DFT results

PBEsol+DMFT gives MnCo2Ni in P4/mmm a max. long-lived d moment (PM state) of 2.476 μ_B and an instantaneous d-shell moment (maximum over sites) of 2.981 μ_B.
PBEsol+DMFT gives a neutral V_Hf center (next to 6 N) in CrHfCN in P3m1 (48-atom host supercell) a max. long-lived d moment (PM state) of 2.508 μ_B and an instantaneous d-shell moment (maximum over sites) of 2.904 μ_B.